Computed values

We ran r2SCAN on La4 O1 Zn2 (space group I4/mmm) and found that its reflectance (λ = 450 nm) is 56 %, its reflectance (λ = 550 nm) is 61 %, its reflectance (λ = 633 nm) is 55 % and its reflectance (λ = 650 nm) is 55 %.

When Ba3 In2 Pd4 Zn2 (space group P-3m1) is calculated with r2SCAN, the reflectance (λ = 450 nm) is 49 %, the reflectance (λ = 550 nm) is 57 %, the reflectance (λ = 633 nm) is 61 % and the reflectance (λ = 650 nm) is 61 %.

When B3 Re7 (space group P6_3mc) is calculated with r2SCAN, the reflectance (λ = 450 nm) is 53 %, the reflectance (λ = 550 nm) is 57 %, the reflectance (λ = 633 nm) is 60 % and the reflectance (λ = 650 nm) is 60 %.

We ran r2SCAN on La2Pd4GaSn (space group P-3m1) and found that its reflectance (λ = 450 nm) is 36 %, its reflectance (λ = 550 nm) is 33 %, its reflectance (λ = 633 nm) is 46 % and its reflectance (λ = 650 nm) is 50 %.

We ran r2SCAN on Cd4 Hg1 O5 (space group C2/m) and found that its reflectance (λ = 450 nm) is 23 %, its reflectance (λ = 550 nm) is 23 %, its reflectance (λ = 633 nm) is 23 % and its reflectance (λ = 650 nm) is 23 %.

We ran r2SCAN+U on Ir1 Mn1 Ni2 O8 (space group Cmmm) and found that its reflectance (λ = 450 nm) is 27 %, its reflectance (λ = 550 nm) is 33 %, its reflectance (λ = 633 nm) is 37 % and its reflectance (λ = 650 nm) is 38 %.

When Al3 Cu2 Y2 (space group C2/m) is calculated with r2SCAN, the reflectance (λ = 450 nm) is 52 %, the reflectance (λ = 550 nm) is 55 %, the reflectance (λ = 633 nm) is 56 % and the reflectance (λ = 650 nm) is 56 %.

When Ni4 Si3 Th2 Zn1 (space group P-4m2) is calculated with r2SCAN, the reflectance (λ = 450 nm) is 48 %, the reflectance (λ = 550 nm) is 49 %, the reflectance (λ = 633 nm) is 51 % and the reflectance (λ = 650 nm) is 50 %.

When Al1 Ru2 Sn1 (space group P4/mmm) is calculated with r2SCAN, the reflectance (λ = 450 nm) is 45 %, the reflectance (λ = 550 nm) is 41 %, the reflectance (λ = 633 nm) is 34 % and the reflectance (λ = 650 nm) is 33 %.

We ran r2SCAN on Mg8 Pd2 Pt1 (space group Immm) and found that its reflectance (λ = 450 nm) is 60 %, its reflectance (λ = 550 nm) is 61 %, its reflectance (λ = 633 nm) is 78 % and its reflectance (λ = 650 nm) is 80 %.

We ran r2SCAN on Cs1 Mo3 S3 (space group P6_3/m) and found that its reflectance (λ = 450 nm) is 42 %, its reflectance (λ = 550 nm) is 34 %, its reflectance (λ = 633 nm) is 32 % and its reflectance (λ = 650 nm) is 32 %.

We ran r2SCAN on Ag1 Ca2 (space group C2/m) and found that its reflectance (λ = 450 nm) is 66 %, its reflectance (λ = 550 nm) is 71 %, its reflectance (λ = 633 nm) is 77 % and its reflectance (λ = 650 nm) is 78 %.

We ran r2SCAN on In4 Nb1 Ti5 (space group P4/mmm) and found that its reflectance (λ = 450 nm) is 50 %, its reflectance (λ = 550 nm) is 52 %, its reflectance (λ = 633 nm) is 55 % and its reflectance (λ = 650 nm) is 55 %.

We ran r2SCAN on PdPt6Sb2 (space group Immm) and found that its reflectance (λ = 450 nm) is 51 %, its reflectance (λ = 550 nm) is 52 %, its reflectance (λ = 633 nm) is 59 % and its reflectance (λ = 650 nm) is 60 %.

When Ti2AgZn (space group P4mm) is calculated with r2SCAN, the reflectance (λ = 450 nm) is 58 %, the reflectance (λ = 550 nm) is 61 %, the reflectance (λ = 633 nm) is 62 % and the reflectance (λ = 650 nm) is 62 %.

We ran r2SCAN on La3Pt2Ga4 (space group C2/m) and found that its reflectance (λ = 450 nm) is 50 %, its reflectance (λ = 550 nm) is 54 %, its reflectance (λ = 633 nm) is 56 % and its reflectance (λ = 650 nm) is 57 %.

When LaYAg2Sb4 (space group P4mm) is calculated with r2SCAN+rVV10, the reflectance (λ = 450 nm) is 47 %, the reflectance (λ = 550 nm) is 45 %, the reflectance (λ = 633 nm) is 45 % and the reflectance (λ = 650 nm) is 45 %.

We ran r2SCAN on Er1 Hg1 (space group Pm-3m) and found that its reflectance (λ = 450 nm) is 53 %, its reflectance (λ = 550 nm) is 49 %, its reflectance (λ = 633 nm) is 49 % and its reflectance (λ = 650 nm) is 49 %.

We ran r2SCAN on Sc3PtSi3 (space group C2/m) and found that its reflectance (λ = 450 nm) is 46 %, its reflectance (λ = 550 nm) is 45 %, its reflectance (λ = 633 nm) is 46 % and its reflectance (λ = 650 nm) is 46 %.

We ran r2SCAN on Ge3 Pt4 Sr2 Y1 (space group P-4m2) and found that its reflectance (λ = 450 nm) is 43 %, its reflectance (λ = 550 nm) is 47 %, its reflectance (λ = 633 nm) is 43 % and its reflectance (λ = 650 nm) is 43 %.

We ran r2SCAN on Cu1 Ru2 Zr3 (space group P4/mmm) and found that its reflectance (λ = 450 nm) is 45 %, its reflectance (λ = 550 nm) is 52 %, its reflectance (λ = 633 nm) is 56 % and its reflectance (λ = 650 nm) is 57 %.

When Co1 In1 Ti1 (space group Cmcm) is calculated with r2SCAN, the reflectance (λ = 450 nm) is 61 %, the reflectance (λ = 550 nm) is 60 %, the reflectance (λ = 633 nm) is 58 % and the reflectance (λ = 650 nm) is 57 %.

We ran r2SCAN on Rh4 Sc2 Y1 Zn1 (space group R-3m) and found that its reflectance (λ = 450 nm) is 41 %, its reflectance (λ = 550 nm) is 45 %, its reflectance (λ = 633 nm) is 52 % and its reflectance (λ = 650 nm) is 53 %.

When Al13 Ru4 (space group C2/m) is calculated with r2SCAN, the reflectance (λ = 450 nm) is 41 %, the reflectance (λ = 550 nm) is 41 %, the reflectance (λ = 633 nm) is 40 % and the reflectance (λ = 650 nm) is 40 %.